PET-OMat-S (machine-learned potential) predicts that TaPtSi in Pnma has a cell volume V (Z = 4) of 183.6 Å³. SevenNet-0 (machine-learned potential) predicts that Ag$_{3}$Au$_{3}$Sn$_{2}$ in Pm has a cell volume (8 atoms) of 157.8 Å³ and a volume per atom of 19.73 Å³. MACE-MPA-0 (machine-learned potential) predicts that In$_{3}$Au$_{3}$GaSb in R3m has a unit-cell volume (hexagonal axes, 24 atoms) of 567.8 Å³ and a volume per atom of 23.66 Å³. r²SCAN+rVV10 gives K$_{2}$Na$_{3}$TlBr$_{6}$ in C2/m a unit cell volume (24 atoms) of 726.0 Å³. r²SCAN+D3 gives weissbergite (TlSbS$_{2}$) a cell volume of 430.1 Å³ and a number of formula units Z of 4. PBE+U predicts that Tl$_{3}$CrO$_{3}$ in I$\bar{4}$3m has a conventional cell volume of 1519 Å³ and a number of formula units Z of 8. PBEsol predicts that CuSe$_{2}$ in P6$_{3}$/mmc has a volume of the unit cell (6 atoms) of 120.6 Å³ and a volume per atom of 20.10 Å³. PET-OMat-S (machine-learned potential) predicts that Mg$_{4}$PdSn in I422 has a unit cell volume (12 atoms) of 257.3 Å³ and a volume per atom of 21.44 Å³.